formula & symmetry & functional & result \\
\hline
CsMnSb & P4/nmm & r²SCAN & mean-field estimate of the ordering temperature 702 K; Curie–Weiss temperature -1170 K; spin-wave bandwidth 76 meV; slowest spin-wave velocity v$_{sw}$ 7.6 km/s \\
tetragonal GdPd$_2$O$_4$ & I4$_1$/a, tetragonal & r²SCAN & mean-field estimate of the ordering temperature 6.8 K; Curie–Weiss temperature -6.2 K; spin-wave bandwidth 0.51 meV; spin-wave velocity along the fastest direction 0.19 km/s \\
monoclinic Ba$_6$La$_2$Fe$_4$O$_{15}$ & Cc, monoclinic & r²SCAN & mean-field estimate of the ordering temperature 326 K; Curie–Weiss temperature -308 K \\
orthorhombic LaCoGa$_2$ & Cmmm, orthorhombic & r²SCAN & mean-field estimate of the ordering temperature 636 K; Curie–Weiss temperature -365 K \\
monoclinic Rb$_2$MgV$_3$F$_{12}$ & C2/m, monoclinic & r²SCAN & mean-field estimate of the ordering temperature 161 K; Curie–Weiss temperature 142 K; spin-wave bandwidth 70 meV; spin-wave stiffness constant D 26 meV Å²; magnetic exchange stiffness (A$_{ex}$) 0.26 pJ/m \\
triclinic V$_4$O$_5$F$_7$ & P1, triclinic & r²SCAN+U & mean-field estimate of the ordering temperature 148 K; Curie–Weiss temperature 119 K; spin-wave bandwidth 155 meV; spin-wave velocity along the fastest direction 5.3 km/s; slowest spin-wave velocity v$_{sw}$ 0.64 km/s \\
Cs2Bi2MnS5 & Pnma & r²SCAN & mean-field estimate of the ordering temperature 231 K; Curie–Weiss temperature -230 K; spin-wave bandwidth 24 meV; spin-wave velocity along the fastest direction 14 km/s \\